First-principles data

W3S4Se2 (Cm), sheet, 1 layer by PBE+D3(BJ) → cleavage energy 0.6 J/m2
Cd2AsBr (R3m), nanosheet, 1 ML by PET-OMat-S+D3(BJ) (machine-learned potential) → cleavage energy 0.3 J/m2